DFT results

ZnSc<sub>2</sub>Se<sub>2</sub>Te<sub>2</sub> (C2, #5) by DFT-PBE => unit cell volume (Z = 2) 449.8 Å³
Y2AuSn (Amm2) by r2SCAN+rVV10 => conventional cell volume 205.7 Å³, number of formula units Z 2